Simulation summary

A Nb dopant on a Hf site (Nb_Hf) in ordered Hf0.75Zr0.25O2 [P-1, #2] (site 2i at 0.22 0.21 0.98) was studied in DFT-HSE06 (remark: further charges may be stable), where its transition level above valence band (+1/0) equals 3.54 eV, its transition level below conduction band (+1/0) equals 1.97 eV, its transition level above valence band (0/-1) equals 4.28 eV and its transition level below conduction band (0/-1) equals 1.23 eV.
Within DFT-HSE06, a Si dopant on a P site (Si_P) in pyrite platinum diphosphide is found to have a transition level above valence band (0/-1) of 0.00 eV and a transition level below conduction band (0/-1) of 1.68 eV.
An O dopant on an As site (O_As) in chalcopyrite cadmium silicon arsenide [I-42d, #122] was studied in r2SCAN with HSE06 band edges, where its transition level above valence band (+1/-1) equals 0.98 eV and its transition level below conduction band (+1/-1) equals 0.45 eV.
An O dopant on a P site (O_P) in In2SrP2 [P6_3/mmc, #194] was studied in r2SCAN+rVV10 with HSE06 band edges, where its transition level above valence band (-1/-3) equals 0.95 eV and its transition level below conduction band (-1/-3) equals 0.07 eV.
Er replacing Ag in Ag3SbSe2S2 [C2] (Wyckoff position 2a (0, 0, 0)) was studied in r2SCAN+rVV10 with HSE06 band edges (remark: further charges may be stable; 4f levels left out), where its transition level above valence band (+2/0) equals 0.60 eV and its transition level below conduction band (+2/0) equals 0.48 eV.
H at an interstitial site (H_i) in CdCsAsSe3 [P2_1/c, #14] was studied in r2SCAN+rVV10 with HSE06 band edges (remark: further charges may be stable), where its transition level above valence band (+1/-1) equals 1.52 eV and its transition level below conduction band (+1/-1) equals 1.31 eV.
A Mn dopant on a Si site (Mn_Si) in silicon disulfide (SiS2) [P2_1/c, #14] was studied in DFT-HSE06, where its transition level above valence band (+1/0) equals 0.15 eV, its transition level below conduction band (+1/0) equals 3.93 eV, its transition level above valence band (0/-1) equals 1.36 eV, its transition level below conduction band (0/-1) equals 2.72 eV, its transition level above valence band (-1/-2) equals 2.69 eV and its transition level below conduction band (-1/-2) equals 1.40 eV.
Within DFT-HSE06, a vacant Ag site (Va_Ag) in Al3AgAs2Te2 [P-4m2, #115] is found to have a transition level above valence band (0/-1) of 0.09 eV and a transition level below conduction band (0/-1) of 1.44 eV.
A F dopant on a Se site (F_Se) in Ga5As3Se3 [Pmm2, #25] (site 1b at 0 0.5 0.76) was studied in DD-RSH-CAM, where its transition level above valence band (+1/-1) equals 1.42 eV and its transition level below conduction band (+1/-1) equals 0.28 eV.
A vacant In site (Va_In) in wolframite-type indium vanadate was studied in DFT-HSE06, where its transition level above valence band (+3/+2) equals 0.05 eV, its transition level below conduction band (+3/+2) equals 2.99 eV, its transition level above valence band (+2/+1) equals 1.26 eV, its transition level below conduction band (+2/+1) equals 1.77 eV, its transition level above valence band (+1/-3) equals 1.60 eV and its transition level below conduction band (+1/-3) equals 1.43 eV.
Within DFT-r2SCAN, a complex of a Cl dopant on a C site and a P dopant on a Si site (Cl_C–P_Si) in 4H-silicon carbide (remark: Cl_C–P_Si(+4) may not be converged) is found to have a transition level above valence band (+4/+3) of -0.23 eV.
A vacant P site (Va_P) in CuPt-ordered InAs0.5P0.5 was studied in r2SCAN+rVV10 with HSE06 band edges, where its transition level above valence band (+1/0) equals 0.54 eV, its transition level below conduction band (+1/0) equals 0.29 eV, its transition level above valence band (0/-1) equals 0.63 eV and its transition level below conduction band (0/-1) equals 0.20 eV.
Cu at an interstitial site (Cu_i) in GeS2O6 [P2_1/c, #14] was studied in r2SCAN with HSE06 band edges (remark: further charges may be stable), where its transition level above valence band (+2/+1) equals 1.27 eV, its transition level below conduction band (+2/+1) equals 3.80 eV, its transition level above valence band (+1/-1) equals 4.06 eV and its transition level below conduction band (+1/-1) equals 1.00 eV.
A Mg dopant on a Ga site (Mg_Ga) in GaInAg2O4 [P-3m1, #164] was studied in r2SCAN with HSE06 band edges, where its transition level above valence band (0/-1) equals 0.17 eV and its transition level below conduction band (0/-1) equals 1.58 eV.
Hf on Nb's site in amorphous Nb2O5 (mean over sites) was studied in DFT-HSE06 (remark: this method failed its lab check; a learned potential made the glass; the carrier often lies away from the defect), where its transition level above valence band (-1/-2) equals 4.06 eV and its transition level below conduction band (-1/-2) equals 0.25 eV.
Within DFT-HSE06, H at an interstitial site (H_i) in rock-salt scandium nitride [Fm-3m, #225] is found to have a transition level above valence band (+1/0) of 0.92 eV and a transition level below conduction band (+1/0) of 0.00 eV.
A vacant Al site (Va_Al) in sapphire (alumina) was studied in DFT-HSE06 (remark: v_Al(+3) can rearrange into a lower defect; the host may rearrange around v_Al(+3); v_Al(+2) can rearrange into a lower defect; the host may rearrange around v_Al(+2); v_Al can rearrange into a lower defect), where its transition level above valence band (+3/+2) equals 0.02 eV and its transition level below conduction band (+3/+2) equals 8.09 eV.
Within r2SCAN with HSE06 band edges, a N dopant on an O site (N_O) in pentalithium aluminate (Li5AlO4) [Pbca, #61] (site 8c at 0.01 0.51 0.75) is found to have a transition level above valence band (+1/0) of 1.50 eV, a transition level below conduction band (+1/0) of 5.12 eV, a transition level above valence band (0/-1) of 3.30 eV and a transition level below conduction band (0/-1) of 3.33 eV.
Within DFT-HSE06, interstitial Li in wurtzite BeSe [P63mc] is found to have a transition level above valence band (+1/0) of 4.02 eV and a transition level below conduction band (+1/0) of 0.10 eV.
Within r2SCAN with HSE06 band edges, interstitial Zr in BaZrO3 [I4/mcm] (remark: further charges may be stable) is found to have a transition level above valence band (+4/+3) of 3.55 eV.
Within DFT-HSE06, a vacant Ga site (Va_Ga) in AlGaCu2O4 [P-3m1, #164] is found to have a transition level above valence band (-2/-3) of 1.16 eV and a transition level below conduction band (-2/-3) of 1.73 eV.
Within r2SCAN with HSE06 band edges, a N antisite on the Ga site (N_Ga) in GaZn2PN4 [I-4, #82] is found to have a transition level above valence band (+2/+1) of 0.72 eV, a transition level below conduction band (+2/+1) of 3.16 eV, a transition level above valence band (+1/0) of 1.29 eV, a transition level below conduction band (+1/0) of 2.59 eV, a transition level above valence band (0/-1) of 2.30 eV and a transition level below conduction band (0/-1) of 1.58 eV.
A vacant Mg site (Va_Mg) in magnesium orthotellurate (Mg3TeO6) [R-3, #148] was studied in DFT-HSE06, where its transition level above valence band (-1/-2) equals 1.75 eV and its transition level below conduction band (-1/-2) equals 3.35 eV.
An Al dopant on a Zn site (Al_Zn) in BeZn3Te4 [P-43m, #215] was studied in r2SCAN+rVV10 with HSE06 band edges, where its transition level above valence band (+1/-1) equals 2.30 eV and its transition level below conduction band (+1/-1) equals 0.48 eV.
Within DFT-HSE06, an Al dopant on an In site (Al_In) in a-In2O3 (mean over sites) (remark: this method failed its lab check; a learned potential made the glass) is found to have a transition level above valence band (+1/0) of 0.58 eV and a transition level below conduction band (+1/0) of 1.54 eV.
A La dopant on a Ba site (La_Ba) in ThBaBr6 [Pmma, #51] was studied in r2SCAN+rVV10 with HSE06 band edges (remark: further charges may be stable; Its formation energy is below zero at every Fermi level, so either the crystal takes up this defect in bulk, or a competing phase that would limit it isn't listed), where its transition level above valence band (+1/0) equals 3.22 eV and its transition level below conduction band (+1/0) equals 0.78 eV.
Within DD-RSH-CAM, H at an interstitial site (H_i) in Zn2BaO3 [Immm, #71] is found to have a transition level above valence band (+1/-1) of 3.85 eV and a transition level below conduction band (+1/-1) of 0.56 eV.
H at an interstitial site (H_i) in ordered Zr0.75Ti0.25O2 [I-42m, #121] was studied in r2SCAN with HSE06 band edges, where its transition level above valence band (+1/-1) equals 4.00 eV and its transition level below conduction band (+1/-1) equals 1.13 eV.
Within DD-RSH-CAM, a Se antisite on the Zn site (Se_Zn) in ordered Cd0.5Zn0.5Se [P-4m2, #115] (remark: further charges may be stable) is found to have a transition level above valence band (+2/+1) of 0.32 eV, a transition level below conduction band (+2/+1) of 2.06 eV, a transition level above valence band (+1/0) of 0.71 eV, a transition level below conduction band (+1/0) of 1.68 eV, a transition level above valence band (0/-2) of 1.92 eV and a transition level below conduction band (0/-2) of 0.46 eV.
Within DFT-HSE06, H at an interstitial site (H_i) in aluminum tantalate (AlTaO4) [C2/m, #12] is found to have a transition level above valence band (+1/-1) of 4.51 eV and a transition level below conduction band (+1/-1) of 1.23 eV.
Within DFT-r2SCAN, a vacant Al site (Va_Al) in a-Zr2Al2O7 (mean over sites) (remark: the same calculation in HSE06 failed its lab check; a learned potential made the glass) is found to have a transition level above valence band (-1/-2) of 1.06 eV, a transition level above valence band (-2/-3) of 1.10 eV and a transition level above valence band (-1/-3) of 1.08 eV.
An O self-interstitial (O_i) in yttrium molybdate (Y2Mo3O12) [P-42_1m, #113] was studied in r2SCAN with HSE06 band edges, where its transition level above valence band (+2/+1) equals 0.94 eV, its transition level below conduction band (+2/+1) equals 4.08 eV, its transition level above valence band (+1/0) equals 1.09 eV, its transition level below conduction band (+1/0) equals 3.94 eV, its transition level above valence band (0/-1) equals 3.00 eV and its transition level below conduction band (0/-1) equals 2.03 eV.